Simulation summary

ScCo2B2 (I4/mmm); r2SCAN; nearest neighbours (Co–B) 2.03 Å; nearest neighbours (Sc–B) 2.66 Å
Tl2CuMgCl5 (Cmc21); r²SCAN+rVV10; nearest neighbours (Cu–Cl) 2.21 Å; nearest neighbours (Mg–Cl) 2.46 Å; nearest neighbours (Tl–Cl) 3.06 Å
CrFe2GaN (C2/m); r2SCAN; nearest neighbours (Fe–N) 1.92 Å; nearest neighbours (Cr–N) 1.97 Å; nearest neighbours (Cr–Ga) 2.64 Å
Pd6Au5Al (Immm); r2SCAN; nearest neighbours (Pd–Al) 2.57 Å; nearest neighbours (Pd–Au) 2.71 Å
LiBiCu2O4 (P4/nmm); r²SCAN+U; nearest neighbours (Cu–O) 1.95 Å; nearest neighbours (Li–O) 1.96 Å; nearest neighbours (Bi–O) 2.16 Å
LaMoB3 (P21/m); r2SCAN; nearest neighbours (B–B) 1.75 Å; nearest neighbours (Mo–B) 2.32 Å; nearest neighbours (La–B) 2.74 Å
AuPuF6 (P-1); r2SCAN; nearest neighbours (Au–F) 2.08 Å; nearest neighbours (Pu–F) 2.25 Å
Ra3ThS7 (Imm2); r²SCAN+rVV10; nearest neighbours (S–S) 2.10 Å; nearest neighbours (Th–S) 2.83 Å; nearest neighbours (Ra–S) 3.22 Å
YMg4In2 (P42/mnm); r2SCAN; nearest neighbours (Mg–In) 2.87 Å; nearest neighbours (Y–In) 3.36 Å
LiTl2InCl6 (Fm-3m); r²SCAN+rVV10; nearest neighbours (Li–Cl) 2.49 Å; nearest neighbours (In–Cl) 2.50 Å; nearest neighbours (Tl–Cl) 3.53 Å
LaCr4N4 (I4/m); r2SCAN; nearest neighbours (Cr–N) 1.98 Å; nearest neighbours (La–N) 2.61 Å
Fe2Am2O3Se2 (I4/mmm); r2SCAN; nearest neighbours (Fe–O) 1.99 Å; nearest neighbours (Am–O) 2.33 Å; nearest neighbours (Fe–Se) 2.70 Å
Na4AgVCl8 (Cmmm); r²SCAN+U+rVV10; nearest neighbours (V–Cl) 2.39 Å; nearest neighbours (Ag–Cl) 2.61 Å; nearest neighbours (Na–Cl) 2.74 Å
Nb2RuPtSn2 (I-42d); r2SCAN; nearest neighbours (Nb–Ru) 2.66 Å; nearest neighbours (Ru–Sn) 2.68 Å; nearest neighbours (Pt–Sn) 2.70 Å
Y3NiAg2In3 (P-62m); r2SCAN; nearest neighbours (Ni–In) 2.71 Å; nearest neighbours (Ag–In) 2.95 Å; nearest neighbours (Y–Ag) 3.05 Å
Ti4MoC4N (R-3m); r2SCAN; nearest neighbours (Ti–C) 2.14 Å; nearest neighbours (Ti–N) 2.15 Å; nearest neighbours (Mo–C) 2.17 Å
V2ZnC (R3m); r2SCAN; nearest neighbours (V–C) 2.00 Å; nearest neighbours (V–Zn) 2.73 Å
Sc3AsTe2 (C2/m); r2SCAN; nearest neighbours (Sc–As) 2.70 Å; nearest neighbours (Sc–Te) 2.88 Å
C26H32N8O6S2 (P-1); r²SCAN+rVV10; nearest neighbours (H–N) 1.01 Å; nearest neighbours (C–H) 1.08 Å; nearest neighbours (C–N) 1.33 Å; nearest neighbours (C–C) 1.38 Å; nearest neighbours (C–O) 1.43 Å; nearest neighbours (O–S) 1.44 Å
Ba8P3N (C222); r²SCAN+rVV10; nearest neighbours (Ba–N) 2.77 Å; nearest neighbours (Ba–P) 3.12 Å
Mn2Zr3Se8 (C2/m); r²SCAN+rVV10; nearest neighbours (Mn–Se) 2.62 Å; nearest neighbours (Zr–Se) 2.63 Å
NbNi15Si4 (P4/mmm); r2SCAN; nearest neighbours (Ni–Si) 2.42 Å; nearest neighbours (Ni–Ni) 2.45 Å; nearest neighbours (Nb–Ni) 2.48 Å
TeSe2 (P-3m1); r²SCAN+rVV10; nearest neighbours (Te–Se) 2.82 Å
KAlTe2 (I4/mcm); r²SCAN+rVV10; nearest neighbours (Al–Te) 2.65 Å; nearest neighbours (K–K) 3.46 Å
W2Rh2Pt (C2/c); r2SCAN; nearest neighbours (W–Rh) 2.65 Å; nearest neighbours (W–Pt) 2.70 Å
Nb2PtSe4S2 (C2/m); r²SCAN+rVV10; nearest neighbours (Pt–S) 2.33 Å; nearest neighbours (Pt–Se) 2.46 Å; nearest neighbours (Nb–S) 2.48 Å; nearest neighbours (Nb–Se) 2.62 Å
BaIr2BAs (I4mm); r2SCAN; nearest neighbours (Ir–B) 2.13 Å; nearest neighbours (Ir–As) 2.45 Å; nearest neighbours (Ba–As) 3.33 Å
RaHg4 (I4/mmm); r2SCAN; nearest neighbours (Hg–Hg) 2.90 Å; nearest neighbours (Ra–Hg) 3.61 Å
Ba3Zn2Sb4 (C2/m); r²SCAN+rVV10; nearest neighbours (Zn–Sb) 2.77 Å; nearest neighbours (Ba–Sb) 3.38 Å
Sr3RhAg2 (Pnma); r2SCAN; nearest neighbours (Rh–Ag) 2.73 Å; nearest neighbours (Sr–Rh) 3.06 Å
DyRh5Si3 (P6_3/m); r2SCAN; nearest neighbours (Rh–Si) 2.31 Å; nearest neighbours (Dy–Si) 3.04 Å
Ca2Ni3PdP4 (P-4m2); r2SCAN; nearest neighbours (Ni–P) 2.26 Å; nearest neighbours (Pd–P) 2.41 Å; nearest neighbours (Ca–P) 3.01 Å